Simulation summary

| formula | space group | case | method | remark | result |
|---|---|---|---|---|---|
| ZnAl2Se2S2 | C2 | holes in the valence band | HSE06+SOC | - | Seebeck coefficient at 900 K (doping 1e+18 per cm³) 755 μV/K; Seebeck coefficient at 900 K (doping 1e+19 per cm³) 557 μV/K; Seebeck coefficient at 900 K (doping 1e+20 per cm³) 359 μV/K; Seebeck coefficient at 900 K (doping 1e+21 per cm³) 163 μV/K |
| RbSrPO4 | Pnma | electrons | r2SCAN+SOC | - | Seebeck coefficient at 900 K (doping 1e+18 per cm³) -535 μV/K; Seebeck coefficient at 900 K (doping 1e+19 per cm³) -338 μV/K; Seebeck coefficient at 900 K (doping 1e+20 per cm³) -156 μV/K |
| melilite-type Ba2ZnGe2OS6 | - | holes in the valence band | r2SCAN+SOC | - | Seebeck coefficient at 900 K (doping 1e+18 per cm³) 804 μV/K; Seebeck coefficient at 900 K (doping 1e+19 per cm³) 605 μV/K; Seebeck coefficient at 900 K (doping 1e+20 per cm³) 407 μV/K; Seebeck coefficient at 900 K (doping 1e+21 per cm³) 208 μV/K |
| Cu2CdSnTe3S | Cm | n-type carriers | r2SCAN+SOC | The undoped crystal's own electrons and holes change the coefficient by 10 μV/K or more up to 10¹⁸ per cm³ at 300 K, up to 10¹⁹ at 600 K and up to 10¹⁹ at 900 K, and the second set's often at heavier doping and lower temperature too. Those values hang on the gap, and on giving electrons and holes the same relaxation time. r2SCAN usually makes a gap too narrow. HSE06 gives these bands a gap of 0.62 eV | Seebeck coefficient at 900 K (doping 1e+18 per cm³) -67 μV/K; Seebeck coefficient at 900 K (doping 1e+19 per cm³) -103 μV/K; Seebeck coefficient at 900 K (doping 1e+20 per cm³) -139 μV/K |
| magnesium platinum fluoride (MgPtF6) | R-3 | n-type carriers | r2SCAN+SOC | The electrons are so heavy that they may hop rather than move in bands, which the calculation assumes | Seebeck coefficient at 900 K (doping 1e+18 per cm³) -863 μV/K; Seebeck coefficient at 900 K (doping 1e+19 per cm³) -665 μV/K; Seebeck coefficient at 900 K (doping 1e+20 per cm³) -466 μV/K; Seebeck coefficient at 900 K (doping 1e+21 per cm³) -267 μV/K |
| LuScO3 (lutetium scandium oxide) | P63/mmc | holes in the valence band | r2SCAN+SOC | - | Seebeck coefficient at 900 K (doping 1e+18 per cm³) 818 μV/K; Seebeck coefficient at 900 K (doping 1e+19 per cm³) 619 μV/K; Seebeck coefficient at 900 K (doping 1e+20 per cm³) 422 μV/K; Seebeck coefficient at 900 K (doping 1e+21 per cm³) 235 μV/K |
| AlSbO4 | Cmmm | holes | HSE06+SOC | - | Seebeck coefficient at 900 K (doping 1e+18 per cm³) 682 μV/K; Seebeck coefficient at 900 K (doping 1e+19 per cm³) 484 μV/K; Seebeck coefficient at 900 K (doping 1e+20 per cm³) 290 μV/K; Seebeck coefficient at 900 K (doping 1e+21 per cm³) 126 μV/K |
| SrCF | C2/m | holes in the valence band | HSE06+SOC | The holes are so heavy that they may hop rather than move in bands, which the calculation assumes | Seebeck coefficient at 900 K (doping 1e+18 per cm³) 870 μV/K; Seebeck coefficient at 900 K (doping 1e+19 per cm³) 672 μV/K; Seebeck coefficient at 900 K (doping 1e+20 per cm³) 473 μV/K; Seebeck coefficient at 900 K (doping 1e+21 per cm³) 273 μV/K |
| InGeTe3 | P-31m | electrons | r2SCAN+SOC | The undoped crystal's own electrons and holes change the coefficient by 10 μV/K or more up to 10¹⁸ per cm³ at 600 K and up to 10¹⁹ at 900 K, and the second set's often at heavier doping and lower temperature too. Those values hang on the gap, and on giving electrons and holes the same relaxation time. r2SCAN usually makes a gap too narrow. HSE06 gives these bands a gap of 0.78 eV | Seebeck coefficient at 900 K (doping 1e+18 per cm³) -167 μV/K; Seebeck coefficient at 900 K (doping 1e+19 per cm³) -369 μV/K; Seebeck coefficient at 900 K (doping 1e+20 per cm³) -246 μV/K; Seebeck coefficient at 900 K (doping 1e+21 per cm³) -84 μV/K |
| strontium scandium aluminum oxide (Sr2ScAlO5) | Ima2 | holes in the valence band | r2SCAN+SOC | - | Seebeck coefficient at 900 K (doping 1e+18 per cm³) 722 μV/K; Seebeck coefficient at 900 K (doping 1e+19 per cm³) 524 μV/K; Seebeck coefficient at 900 K (doping 1e+20 per cm³) 328 μV/K; Seebeck coefficient at 900 K (doping 1e+21 per cm³) 151 μV/K |
| Cu2CdGeTe2S2 | C2 | holes in the valence band | HSE06+SOC | - | Seebeck coefficient at 900 K (doping 1e+18 per cm³) 636 μV/K; Seebeck coefficient at 900 K (doping 1e+19 per cm³) 463 μV/K; Seebeck coefficient at 900 K (doping 1e+20 per cm³) 280 μV/K; Seebeck coefficient at 900 K (doping 1e+21 per cm³) 138 μV/K |
| BaY2F8 | C2/m | electrons | r2SCAN+SOC | - | Seebeck coefficient at 900 K (doping 1e+18 per cm³) -742 μV/K; Seebeck coefficient at 900 K (doping 1e+19 per cm³) -544 μV/K; Seebeck coefficient at 900 K (doping 1e+20 per cm³) -349 μV/K; Seebeck coefficient at 900 K (doping 1e+21 per cm³) -174 μV/K |
| Ba6OSe3S2 | C2/m | holes in the valence band | r2SCAN+SOC | - | Seebeck coefficient at 900 K (doping 1e+18 per cm³) 749 μV/K; Seebeck coefficient at 900 K (doping 1e+19 per cm³) 551 μV/K; Seebeck coefficient at 900 K (doping 1e+20 per cm³) 356 μV/K; Seebeck coefficient at 900 K (doping 1e+21 per cm³) 178 μV/K |
| ordered ZnSiAs1.5P0.5 | C2 | holes in the valence band | HSE06+SOC | - | Seebeck coefficient at 900 K (doping 1e+18 per cm³) 648 μV/K; Seebeck coefficient at 900 K (doping 1e+19 per cm³) 452 μV/K; Seebeck coefficient at 900 K (doping 1e+20 per cm³) 268 μV/K; Seebeck coefficient at 900 K (doping 1e+21 per cm³) 123 μV/K |
| K2SiO2(NH2)2 | P21/c | holes in the valence band | r2SCAN+SOC | The holes are so heavy that they may hop rather than move in bands, which the calculation assumes | Seebeck coefficient at 900 K (doping 1e+18 per cm³) 852 μV/K; Seebeck coefficient at 900 K (doping 1e+19 per cm³) 654 μV/K; Seebeck coefficient at 900 K (doping 1e+20 per cm³) 455 μV/K; Seebeck coefficient at 900 K (doping 1e+21 per cm³) 255 μV/K |
| RbTl(SO4)2 | R32 | holes in the valence band | r2SCAN+SOC | - | Seebeck coefficient at 900 K (doping 1e+18 per cm³) 834 μV/K; Seebeck coefficient at 900 K (doping 1e+19 per cm³) 636 μV/K; Seebeck coefficient at 900 K (doping 1e+20 per cm³) 438 μV/K; Seebeck coefficient at 900 K (doping 1e+21 per cm³) 242 μV/K |
| potassium platinum carbide (K2PtC2) | P-3m1 | holes in the valence band | HSE06+SOC | - | Seebeck coefficient at 900 K (doping 1e+18 per cm³) 738 μV/K; Seebeck coefficient at 900 K (doping 1e+19 per cm³) 552 μV/K; Seebeck coefficient at 900 K (doping 1e+20 per cm³) 353 μV/K; Seebeck coefficient at 900 K (doping 1e+21 per cm³) 148 μV/K |
| SnNb3S6 | P6322 | holes | r2SCAN+SOC | The undoped crystal's own electrons and holes change the coefficient by 10 μV/K or more up to 10²¹ per cm³ at 300 K, up to 10²¹ at 600 K and up to 10²¹ at 900 K, and the second set's often at heavier doping and lower temperature too. Those values hang on the overlap, and on giving electrons and holes the same relaxation time. r2SCAN can close a real gap. HSE06 gives these bands no gap | Seebeck coefficient at 900 K (doping 1e+18 per cm³) 39 μV/K; Seebeck coefficient at 900 K (doping 1e+19 per cm³) 39 μV/K; Seebeck coefficient at 900 K (doping 1e+20 per cm³) 38 μV/K; Seebeck coefficient at 900 K (doping 1e+21 per cm³) 31 μV/K |
| AgIn3Sb2Te2 | P-4m2 | holes in the valence band | r2SCAN+SOC | The undoped crystal's own electrons and holes change the coefficient by 10 μV/K or more up to 10¹⁹ per cm³ at 300 K, up to 10¹⁹ at 600 K and up to 10²⁰ at 900 K, and the second set's often at heavier doping and lower temperature too. Those values, of which some even have their sign reversed, hang on the gap, and on giving electrons and holes the same relaxation time. r2SCAN usually makes a gap too narrow. HSE06 gives these bands a gap of 0.27 eV | Seebeck coefficient at 900 K (doping 1e+18 per cm³) -80 μV/K; Seebeck coefficient at 900 K (doping 1e+20 per cm³) 186 μV/K; Seebeck coefficient at 900 K (doping 1e+21 per cm³) 84 μV/K |
| Nd2O2Se | P-3m1 | holes | r2SCAN+SOC | - | Seebeck coefficient at 900 K (doping 1e+18 per cm³) 654 μV/K; Seebeck coefficient at 900 K (doping 1e+19 per cm³) 456 μV/K; Seebeck coefficient at 900 K (doping 1e+20 per cm³) 265 μV/K; Seebeck coefficient at 900 K (doping 1e+21 per cm³) 112 μV/K |
| K2Se2 (dipotassium diselenide) | P-62m | holes in the valence band | r2SCAN+SOC | The undoped crystal's own electrons and holes change the coefficient by 10 μV/K or more up to 10¹⁹ per cm³ at 900 K, and the second set's often at heavier doping and lower temperature too. Those values, of which some even have their sign reversed, hang on the gap, and on giving electrons and holes the same relaxation time. r2SCAN usually makes a gap too narrow. HSE06 gives these bands a gap of 1.54 eV | Seebeck coefficient at 900 K (doping 1e+18 per cm³) -192 μV/K; Seebeck coefficient at 900 K (doping 1e+19 per cm³) 495 μV/K; Seebeck coefficient at 900 K (doping 1e+20 per cm³) 345 μV/K; Seebeck coefficient at 900 K (doping 1e+21 per cm³) 172 μV/K |
| ordered Ba0.5Sr0.5SeO4 | R-3 | n-type carriers | r2SCAN+SOC | - | Seebeck coefficient at 900 K (doping 1e+18 per cm³) -562 μV/K; Seebeck coefficient at 900 K (doping 1e+19 per cm³) -365 μV/K; Seebeck coefficient at 900 K (doping 1e+20 per cm³) -179 μV/K |
| delafossite LaCuO2 | - | holes in the valence band | r2SCAN+SOC | - | Seebeck coefficient at 900 K (doping 1e+18 per cm³) 932 μV/K; Seebeck coefficient at 900 K (doping 1e+19 per cm³) 733 μV/K; Seebeck coefficient at 900 K (doping 1e+20 per cm³) 535 μV/K; Seebeck coefficient at 900 K (doping 1e+21 per cm³) 336 μV/K |
| Cu2CdSiSe4 | I-42m | n-type carriers | HSE06+SOC | - | Seebeck coefficient at 900 K (doping 1e+18 per cm³) -392 μV/K; Seebeck coefficient at 900 K (doping 1e+19 per cm³) -206 μV/K; Seebeck coefficient at 900 K (doping 1e+20 per cm³) -83 μV/K |